With r2SCAN+rVV10, we obtain for the (001) surface of Y5SbTe5 (space group C2/m) (ending in Te over YTe and, on the other side, ending in YTe over YTe and YSb) a mean surface energy of 0.78 J/m² and a mean tensile surface stress averaged over directions of 0.5 N/m.

With DFT (r2SCAN), we obtain for Pt3Si2Zr (space group C2/m) a computed band gap of 0.00 eV.

Calculations on tellurium disulfide (space group Pbcn) with r2SCAN+rVV10 shifted to the HSE06 gap yield a refractive index at long wavelengths of 2.98, an electronic permittivity of 8.87, a refractive index at 589 nm of 3.60, a birefringence at long wavelengths of 0.932, a birefringence at 589 nm of 1.519 and an onset of direct absorption at 1 per μm of 2.19 eV.

Calculations on Al6MnNi4 (space group Immm) with DFT (r2SCAN) yield a largest atomic moment of 2.59 μB, a magnetisation of 0.00 T, a size of the spin polarisation at Fermi level of 0.00 % and a lead of parallel spins over the best other order of -61 meV per magnetic atom.

With r2SCAN+U, we obtain for F5Mn3O (space group P-1) a states at the Fermi level of 0.15 per eV per atom.

Calculations on BIr2Si2Sr2 (space group C2/m) with DFT (r2SCAN) yield a reflectance (450 nm) of 37 %, a reflectance (550 nm) of 40 %, a reflectance (633 nm) of 37 % and a reflectance (650 nm) of 37 %.

With rev-vdW-DF2, we obtain for BSeF (space group R3m) a volume of 16.1 Å³/atom.

Calculations on TiRh3Ge2 (space group P63/mmc) with DFT (r2SCAN) yield a states at the Fermi level of 0.38 per eV per atom.

With DFT (r2SCAN), we obtain for Heusler Co2NbAl (space group Fm-3m) a volume of 13.1 Å³/atom.

Calculations on Co3W (space group P-6m2) with DFT (r2SCAN) yield a field gradient Vzz (W) of 11.5 ×10²¹ V/m² and a field gradient's asymmetry (W) of 0.00.

With r2SCAN with spin–orbit coupling, we obtain for electrons in Sr3InRhO6 (space group R-3c) a Seebeck coefficient at 900 K (doping 1e+18 per cm³) of -539 μV/K, a Seebeck coefficient at 900 K (doping 1e+19 per cm³) of -342 μV/K, a Seebeck coefficient at 900 K (doping 1e+20 per cm³) of -162 μV/K and a Seebeck coefficient at 900 K (doping 1e+21 per cm³) of -56 μV/K.

Calculations on C11H9BrCl2O2 (space group P-1) with r2SCAN+rVV10 shifted to the HSE06 gap yield a refractive index at 589 nm (at 25° from a) of 1.60, a refractive index at 589 nm (at 40° from b) of 1.95 and a refractive index at 589 nm (at 33° from c) of 2.21.

With r2SCAN+rVV10, we obtain for BrClHg2Se (space group C2/m) a field gradient Vzz (Se) of -20.7 ×10²¹ V/m², a field gradient's asymmetry (Se) of 0.33, a field gradient Vzz (Br) of 26.5 ×10²¹ V/m², a field gradient's asymmetry (Br) of 0.31, a quadrupole coupling size (Br) of 197 MHz and a highest NQR line (Br) of 100 MHz.

With PET-OMAD-S (machine-learned potential), we obtain for YScV2O8 (space group I-4) a shear modulus (Hill average) of 57.02 GPa, a Young's modulus (Hill average) of 152.6 GPa, a highest zone-centre vibration of the computed cell of 814.8 cm⁻¹, an energy of mixing from ScVO4 and YVO4 in the I41/a structure of 10.56 meV/atom, a Poisson's ratio (Hill average) of 0.339 and a longitudinal speed of sound in a polycrystal of 7.124 km/s.

With r2SCAN+rVV10, we obtain for AsGeLa4S2 (space group P2/m) a unscreened plasma energy of free electrons of 3.26 eV, a lowest plasmon of 11.76 eV, a sunlight absorbed by an opaque piece of 66 %, a daylight through a 10 nm film of 54 %, a width of hyperbolic range of 0.00 eV and a mean interband ε2 from 800 to 2500 nm of 4.5.

Calculations on Cr2O12Se4Zn (space group Pc) with r2SCAN+U yield a formation energy of -1.39 eV/atom.